Calculated properties

| crystal | space group | case | method | calculated band gap [eV] |
|---|---|---|---|---|
| ordered Mg₀.₇₅Hg₀.₂₅S | Cmmm, #65 | shear strain of +1.8% between the [100] and [010] directions | HSE06 | 1.15 |
| ScPtAuAl | F-43m, #216 | - | HSEsol+SOC | 0.00 |
| Cs₄Sc₄NbP₇S₂₈ | P1, #1 | - | HSEsol | 2.80 |
| Al₂SiSe | I-42d, #122 | - | HSE06 | 1.79 |
| ScAlN2 | I41/amd | -0.75% biaxial strain in the (001) plane | optPBE-vdW | 1.02 |
| HfTiCSb | P-6m2 | - | r2SCAN | 0.00 |
| ZnGa₂Po₄ | I-42m, #121 | - | v2-sregTM | 0.00 |
| BaMoOF₄ | Pbcm, #57 | - | HSE06 | 1.55 |